Simulation summary

[r²SCAN] V3C (Pnma, No. 62): volume of the conventional unit cell (Z = 4) = 174.2 Å³, volume per atom = 10.89 Å³
[r²SCAN] Sr2GaN (Pnma, No. 62): conventional cell volume = 392.6 Å³, number of formula units Z = 4